crystal	space group	functional	remark	result
AlSn2NbO6	Amm2	MACE-MPA-0 (machine-learned potential)	doubtful: it relaxed to a cell whose proportions differ from the given one's by over 8%	cell volume (20 atoms) 279.2 Å³; volume per atom 13.96 Å³
Sr2ZnIn4Ga3	P-4m2	DFT-r2SCAN	-	cell volume 246.2 Å³; number of atoms in the cell 10
V3Zn6Al2Ga	C2/m	DFT-r2SCAN	-	cell volume (24 atoms) 329.2 Å³
beryllium metaphosphate (BeP2O6)	P21/c	DFT-r2SCAN	-	cell volume (36 atoms) 417.6 Å³
ZrTi2N3	P2/m	PET-OMAD-S (machine-learned potential)	-	cell volume 122.2 Å³; number of formula units Z 2
Li2TiV2O6	C2/m	r²SCAN+U	-	cell volume (22 atoms) 217.8 Å³
InGa2AlSb4	P-42m	r²SCAN+rVV10	-	cell volume 241.8 Å³; number of formula units Z 1
AlAsSnSe	P3m1	HSE06+D3	-	cell volume (4 atoms) 110.2 Å³
Cs2Au2HfSe3S	P1	DFT-PBEsol	-	cell volume 261.4 Å³; number of formula units Z 1
LiYPtSn	F-43m	DFT-PBE	-	cell volume 305.9 Å³; number of atoms in the cell 16
alpha-quartz silicon dioxide	P3221	PET-OMat-S+D3(BJ) (machine-learned potential)	-	cell volume 113.8 Å³; number of formula units Z 3
PbGe7	Amm2	DFT-r2SCAN	-	cell volume 401.2 Å³; number of formula units Z 2; volume per atom 25.08 Å³